Simulation summary

When electrons in the conduction band of cobalt phosphosulfide (CoPS) (space group No. 61) is calculated with HSE06 + SOC, the peak relaxation-time-normalized power factor at 300 K is 21 ×10¹⁰ W/(m K² s), the peak relaxation-time-normalized power factor at 600 K is 54 ×10¹⁰ W/(m K² s) and the peak relaxation-time-normalized power factor at 900 K is 75 ×10¹⁰ W/(m K² s).
We ran r²SCAN and r²SCAN+rVV10 on Ag3NbTe2S2 (space group No. 35) and found that its static k value is 6.5.
We ran r²SCAN+rVV10 on KAuPSeS2 (space group No. 12) and found that its me*[010] is 0.21 m_e, its electron effective mass at 4° from the c axis is 0.32 m_e and its electron eff. mass (4° off the (100) normal) is 1.3 m_e.
When a neutral Tl monovacancy in TlScW2O8 (space group No. 15) is calculated with r2SCAN meta-GGA, the total magnetic moment difference (cell with one vacancy minus perfect cell) is 0.00 μB.
We ran r2SCAN meta-GGA on GdPd2Ge2 (space group No. 139) and found that its average Bader charge of Gd is 1.66 e, its average Bader charge of Pd is -0.61 e and its average Bader charge of Ge is -0.22 e.
We ran HSE06 hybrid DFT on Ba2Hg3Pd7O14 (space group No. 12) and found that its calculated Eg is 0.00 eV.
We ran r²SCAN+rVV10 on a film of PtAl(100) [P213] on Ho2O3(100) [Ia-3] and found that its minimum atom–atom distance between film and substrate is 1.75 Å and its interfacial dipole energy is 0.54 eV.
When Rb2NaNp3O12 (space group No. 166) is calculated with r²SCAN shifted to the HSE06 gap, the calculated onset energy in excess of the band gap Eg is 0.30 eV, the direct absorption edge (α = 10 μm⁻¹) is 3.28 eV, the α_direct at λ = 589 nm is 0.00 per μm and the theoretical maximum power conversion efficiency of a 0.5 μm thick solar cell from direct absorption is 4.9 %.
When K2Ca2PAs (space group No. 99) is calculated with PET-OMat-S (machine-learned potential) (remark: without LO-TO splitting), the top zone-centre optical mode is 232 cm^-1.
When tricalcium silicate (Ca3SiO5) (space group No. 186) is calculated with r2SCAN meta-GGA, the piezoelectric stress coefficient e33 maximized over crystal orientation is 0.94 C m⁻², the largest longitudinal piezoelectric charge coefficient is 10.4 pC/N, the maximum shear piezoelectric coefficient d is 12.0 pC/N, the magnitude of the hydrostatic piezoelectric strain constant is 1.9 pC/N, the maximum longitudinal piezoelectric voltage coefficient g33* is 76.3 mV m/N and the maximum thickness-mode electromechanical coupling coefficient k_t² is 4.9 %.
When Al-site Cu (6-fold site) in δ-Al3Ni2 (1 out of 18) is calculated with r²SCAN+rVV10 (remark: doubtful), the substitutional energy is 1.69 eV.
We ran r2SCAN meta-GGA on Ti10Sn6Si (space group P-31m) and found that its Si 3p orbital occupancy per atom is 3.1 and its DOS-weighted average of E − EF over occupied Si 3p states is -2.84 eV.
When Y2MgGa9 (space group No. 123) is calculated with r2SCAN meta-GGA, the shear modulus μ is 30.1 GPa, the Young's modulus of elasticity is 78.7 GPa, the Poisson's coefficient ν is 0.31, the calculated density is 6.14 g/cm³, the bulk modulus is 67.8 GPa and the A^U is 0.03.
When Pt2Ag2Au3 (space group C2/m) is calculated with r2SCAN meta-GGA, the mean atomic volume is 16.7 A^3/atom.
We ran HSE06 + SOC on CsAg3S2 (space group No. 12) and found that its S (undoped, τ ∝ 1/DOS, 900 K) is -715 uV/K.
We ran r²SCAN+rVV10 on La2Au2Bi (space group No. 127) and found that its ħω_p (intraband, unscreened) is 3.48 eV, its lowest bare plasma energy over all polarisations is 3.35 eV, its lowest plasmon excitation energy is 12.54 eV, its quasi-static Q_LSPR (−ε1/ε2) at 633 nm is 0.23, its solar absorptance of an opaque sample is 42 % and its luminous transmittance of a 10 nm thick film is 27 %.